{"compound": "SrIr₂SiAs", "space_group": "I4mm", "method": "DFT (r2SCAN)", "width of the hyperbolic region [eV]": 0.00, "mean interband ε″ (800–2500 nm)": 22}
{"compound": "LaNi₂Ga", "space_group": "Pmma", "method": "DFT (r2SCAN)", "width of the hyperbolic region [eV]": 0.00, "mean interband ε″ (800–2500 nm)": 47}
{"compound": "Sr₂Pt₄Sn₃Sb", "space_group": "P4̄m2", "method": "DFT (r2SCAN)", "width of the hyperbolic region [eV]": 0.00, "mean interband ε″ (800–2500 nm)": 36}
{"compound": "Sc₃Au₁₁", "space_group": "Immm", "method": "DFT (r2SCAN)", "width of the hyperbolic region [eV]": 0.00, "mean interband ε″ (800–2500 nm)": 45}
{"compound": "ScMgZrZn", "space_group": "P4mm", "method": "DFT (r2SCAN)", "width of the hyperbolic region [eV]": 0.00, "mean interband ε″ (800–2500 nm)": 36}
{"compound": "Sr₃Pt₂Ga₃", "space_group": "Cmcm", "method": "DFT (r2SCAN)", "width of the hyperbolic region [eV]": 0.00, "mean interband ε″ (800–2500 nm)": 37}
{"compound": "Ti₄NiSi", "space_group": "P4/mcc", "method": "DFT (r2SCAN)", "width of the hyperbolic region [eV]": 0.00, "mean interband ε″ (800–2500 nm)": 43}
{"compound": "Mo₂NiRh₆", "space_group": "C2/m", "method": "DFT (r2SCAN)", "width of the hyperbolic region [eV]": 0.00, "mean interband ε″ (800–2500 nm)": 101}
{"compound": "La₃Mg₇Cu₄", "space_group": "C2/m", "method": "DFT (r2SCAN)", "width of the hyperbolic region [eV]": 0.00, "mean interband ε″ (800–2500 nm)": 49}
{"compound": "Ti₂IrN", "space_group": "R3̄m", "method": "DFT (r2SCAN)", "width of the hyperbolic region [eV]": 0.00, "mean interband ε″ (800–2500 nm)": 35}
{"compound": "Ti₄Nb₃Sn", "space_group": "P4/mmm", "method": "DFT (r2SCAN)", "width of the hyperbolic region [eV]": 0.00, "mean interband ε″ (800–2500 nm)": 59}
{"compound": "SrNi₄P₂", "space_group": "Cmmm", "method": "DFT (r2SCAN)", "width of the hyperbolic region [eV]": 0.00, "mean interband ε″ (800–2500 nm)": 26}
{"compound": "AgSnSb₂Te₄", "space_group": "P2/m", "method": "r2SCAN+rVV10", "width of the hyperbolic region [eV]": 0.00, "mean interband ε″ (800–2500 nm)": 46}
{"compound": "CaNiAlSi2", "space_group": "I-4m2", "method": "DFT (r2SCAN)", "width of the hyperbolic region [eV]": 0.00, "mean interband ε″ (800–2500 nm)": 16}
{"compound": "NbNi₉Sn₂", "space_group": "P4/mmm", "method": "DFT (r2SCAN)", "width of the hyperbolic region [eV]": 0.00, "mean interband ε″ (800–2500 nm)": 61}
{"compound": "SrPdTl₂", "space_group": "Cmcm", "method": "DFT (r2SCAN)", "width of the hyperbolic region [eV]": 0.00, "mean interband ε″ (800–2500 nm)": 35}
{"compound": "BaPtSn4", "space_group": "Cmcm", "method": "DFT (r2SCAN)", "width of the hyperbolic region [eV]": 0.00, "mean interband ε″ (800–2500 nm)": 46}
{"compound": "Y₂RhIrAl₄", "space_group": "Amm2", "method": "DFT (r2SCAN)", "width of the hyperbolic region [eV]": 0.00, "mean interband ε″ (800–2500 nm)": 29}
{"compound": "Mg₄In₃Sn", "space_group": "Pmma", "method": "DFT (r2SCAN)", "width of the hyperbolic region [eV]": 0.00, "mean interband ε″ (800–2500 nm)": 65}
{"compound": "La₆As₃P₂O", "space_group": "C2/m", "method": "r2SCAN+rVV10", "width of the hyperbolic region [eV]": 0.00, "mean interband ε″ (800–2500 nm)": 1.7}
{"compound": "ScPd₂Zn₃", "space_group": "P6/mmm", "method": "DFT (r2SCAN)", "width of the hyperbolic region [eV]": 0.00, "mean interband ε″ (800–2500 nm)": 25}
{"compound": "Mg₂VNi₉", "space_group": "P4/mmm", "method": "DFT (r2SCAN)", "width of the hyperbolic region [eV]": 0.00, "mean interband ε″ (800–2500 nm)": 60}
{"compound": "Hf₂TaNi", "space_group": "P4/mmm", "method": "DFT (r2SCAN)", "width of the hyperbolic region [eV]": 0.00, "mean interband ε″ (800–2500 nm)": 53}
{"compound": "Fe₅Co₂", "space_group": "R3̄m", "method": "DFT (r2SCAN)", "width of the hyperbolic region [eV]": 0.00, "mean interband ε″ (800–2500 nm)": 26}
{"compound": "NiZnSi", "space_group": "Pnma", "method": "DFT (r2SCAN)", "width of the hyperbolic region [eV]": 0.00, "mean interband ε″ (800–2500 nm)": 43}
{"compound": "La₂Y", "space_group": "R3̄m", "method": "DFT (r2SCAN)", "width of the hyperbolic region [eV]": 0.00, "mean interband ε″ (800–2500 nm)": 50}
{"compound": "Cu₄AuZn₈", "space_group": "I4/mmm", "method": "DFT (r2SCAN)", "width of the hyperbolic region [eV]": 0.00, "mean interband ε″ (800–2500 nm)": 60}
{"compound": "Hf₂Zr₃Rh", "space_group": "Cmmm", "method": "DFT (r2SCAN)", "width of the hyperbolic region [eV]": 0.00, "mean interband ε″ (800–2500 nm)": 49}
{"compound": "La15Mg4Al", "space_group": "P4/mmm", "method": "DFT (r2SCAN)", "width of the hyperbolic region [eV]": 0.00, "mean interband ε″ (800–2500 nm)": 58}
{"compound": "Hf₄InC₂Bi", "space_group": "P6̄m2", "method": "DFT (r2SCAN)", "width of the hyperbolic region [eV]": 0.00, "mean interband ε″ (800–2500 nm)": 34}
{"compound": "Th₃Pd₄", "space_group": "R3̄", "method": "DFT (r2SCAN)", "width of the hyperbolic region [eV]": 0.00, "mean interband ε″ (800–2500 nm)": 49}
{"compound": "AuSn₅P₄", "space_group": "I4/mmm", "method": "DFT (r2SCAN)", "width of the hyperbolic region [eV]": 0.00, "mean interband ε″ (800–2500 nm)": 46}